Task: estimate the r²SCAN result for hexagonal close-packed Sr.
Answer: volume of the unit cell (2 atoms) 114.1 Å³ and volume per atom 57.03 Å³

Task: estimate the r2SCAN+rVV10 result for ZnNaRbTe2 in C2/c, no. 15.
Answer: volume of the unit cell (20 atoms) 692.8 Å³

Task: estimate the r²SCAN result for NbCo5PtAl in Amm2.
Answer: volume of the unit cell (Z = 2) 199.8 Å³

Q: What does r2SCAN+rVV10 give for LuPtH in P63/mmc?
A: The volume of the unit cell (Z = 2) is 90.24 Å³.

Q: What does r²SCAN give for GaTi2 in Cmcm, no. 63?
A: The volume of the unit cell is 193.2 Å³ and the number of atoms in the cell is 12.

Q: What does r²SCAN give for Nb2Zr3Ge3 in P63/mcm, no. 193?
A: The volume of the unit cell (Z = 2) is 297.6 Å³ and the volume per atom is 18.60 Å³.

Q: What does r2SCAN+rVV10 give for CdBr3Cl2 in P-1, no. 2?
A: The volume of the unit cell (12 atoms) is 355.7 Å³ and the volume per atom is 29.64 Å³.

Task: estimate the GGA-PBE result for D023 ZrAl3 in I4/mmm.
Answer: volume of the unit cell 279.5 Å³ and number of formula units Z 4

Q: What does MACE-MPA-0 (machine-learned potential) give for TiCoF6 in Fm-3m, no. 225 (remark: not the ground state)?
A: The volume of the unit cell (32 atoms) is 487.5 Å³.

Q: What does PET-OMAD-S (machine-learned potential) give for AlCaLiF6 in P312, no. 149?
A: The volume of the unit cell (Z = 1) is 104.5 Å³.

Task: estimate the r²SCAN result for In2Ga6As6BiP in Pm.
Answer: volume of the unit cell (16 atoms) 398.1 Å³ and volume per atom 24.88 Å³

Q: What does r²SCAN give for ZrNpBaCsO6 in P4/nmm, no. 129?
A: The volume of the unit cell (20 atoms) is 316.0 Å³.

Task: estimate the r²SCAN result for Zr2Ta2SiB6 in P-6m2.
Answer: volume of the unit cell (11 atoms) 121.1 Å³

Task: estimate the GGA-PBEsol result for NbMo2 in P-3m1.
Answer: volume of the unit cell 47.86 Å³ and number of atoms in the cell 3

Task: estimate the r²SCAN result for Hg4PbMg2Se7 in R3m, no. 160.
Answer: volume of the unit cell (hexagonal axes, 42 atoms) 1256 Å³

Q: What does r²SCAN give for Ga3Au in P4/nmm, no. 129?
A: The volume of the unit cell (8 atoms) is 153.1 Å³.

Task: estimate the r²SCAN result for AuRhRuNb in Pmmm, no. 47.
Answer: volume of the unit cell 60.96 Å³ and number of formula units Z 1

Q: What does r²SCAN give for WNbLiO6 in R3, no. 146?
A: The volume of the unit cell (hexagonal axes, 27 atoms) is 316.2 Å³.

Task: estimate the GFN1-xTB (tight binding) result for TiV2C2N in C2.
Answer: volume of the unit cell 104.2 Å³ and number of formula units Z 2

Q: What does PBE+D3(BJ) give for LiZr4N4Cl4 in R-3m?
A: The volume of the unit cell (hexagonal axes, Z = 3) is 643.2 Å³.

Task: estimate the optPBE-vdW result for La3Se2SF3 in R32.
Answer: volume of the unit cell (hexagonal axes, Z = 3) 573.9 Å³

Task: estimate the PET-MAD-S 1.6 (machine-learned potential) result for GaCuPCl in R3m, no. 160.
Answer: volume of the unit cell (hexagonal axes, 12 atoms) 242.9 Å³

Task: estimate the r2SCAN+U+rVV10 result for Fe2MgTeCl4 in C2, no. 5.
Answer: volume of the unit cell (Z = 2) 359.0 Å³

Task: estimate the r2SCAN+rVV10 result for OsHo4Br4 in C2/c, no. 15.
Answer: volume of the unit cell (36 atoms) 993.2 Å³

Task: estimate the HISS result for Ir6RuTi in P4/mmm, no. 123.
Answer: volume of the unit cell 110.6 Å³ and number of atoms in the cell 8

Q: What does optB88-vdW give for NiRu3GeSi3 in Pm, no. 6?
A: The volume of the unit cell (Z = 1) is 111.5 Å³.

Q: What does r²SCAN give for PtYSi in P-62m, no. 189?
A: The volume of the unit cell is 168.4 Å³, the number of atoms in the cell is 9 and the volume per atom is 18.71 Å³.

Task: estimate the r²SCAN result for HfSc2N2 in R-3m, no. 166.
Answer: volume of the unit cell (hexagonal axes, Z = 3) 212.4 Å³

Task: estimate the r²SCAN result for SrHOCl in P63mc.
Answer: volume of the unit cell (Z = 2) 148.5 Å³ and volume per atom 18.57 Å³

Task: estimate the r²SCAN result for PbHf3Ba4O12 in P4/mmm, no. 123.
Answer: volume of the unit cell (20 atoms) 296.9 Å³

Task: estimate the GGA-PBEsol result for Ga2Na2SSe3 in C2, no. 5.
Answer: volume of the unit cell 401.8 Å³, number of formula units Z 2 and volume per atom 25.11 Å³

Q: What does r²SCAN give for Bi2ZnBa in Imm2, no. 44?
A: The volume of the unit cell is 521.1 Å³ and the number of formula units Z is 4.